Simulation summary

Calculations on α-LiBi with DFT (PBE) yield a unit cell volume (Z = 1) of 48.07 Å³ and a volume per atom of 24.04 Å³.

With PET-OMAD-S (machine-learned potential), we obtain for CaZrP (P4/nmm) a unit cell volume (Z = 2) of 127.5 Å³.

With r2SCAN+D4, we obtain for CdP2H6Br2 (No. 63) a unit cell volume of 769.1 Å³ and a number of atoms in the cell of 44.

With DFT (PBEsol), we obtain for TaW3B4 (No. 6) a unit cell volume (Z = 1) of 83.76 Å³.

Calculations on Pd6Cu (No. 148) with DFT (r2SCAN) yield a unit cell volume (hexagonal axes) of 304.4 Å³, a number of formula units Z of 3 and a volume per atom of 14.50 Å³.

Calculations on PbSnO3 (No. 63) with r2SCAN+rVV10 yield a unit cell volume (20 atoms) of 277.1 Å³.

With r2SCAN+rVV10, we obtain for Hf4GeSi (No. 97) a unit cell volume of 224.0 Å³ and a number of formula units Z of 2.

With DFT (r2SCAN), we obtain for Ce2Zn17 (No. 194) a unit cell volume (38 atoms) of 605.0 Å³.

With r2SCAN+rVV10, we obtain for Bi2AlO5 (No. 1) a unit cell volume (Z = 4) of 417.3 Å³.

Calculations on ordered Ba0.25Ca0.75RuO3 (No. 6) with DFT (PBEsol) yield a unit cell volume (20 atoms) of 232.0 Å³.

With DFT (PBEsol), we obtain for Ru3Al5 (No. 123) a unit cell volume of 108.3 Å³ and a number of atoms in the cell of 8.

Calculations on Cd4STe3 (No. 156) with hybrid DFT (HSE06) yield a unit cell volume of 262.0 Å³ and a number of formula units Z of 1.

With DFT (r2SCAN), we obtain for CaCu4P3 (P4/mmm) a unit cell volume (8 atoms) of 117.4 Å³ and a volume per atom of 14.67 Å³.

With DFT (PBE), we obtain for Zn4SSe3 (P4/mmm) a unit cell volume of 149.9 Å³ and a number of formula units Z of 1.

With DFT (PBE), we obtain for YCu2 (No. 74) a unit cell volume (Z = 4) of 217.0 Å³.

With r2SCAN-L, we obtain for Cd6Ga2N (No. 225) a unit cell volume (36 atoms) of 727.4 Å³.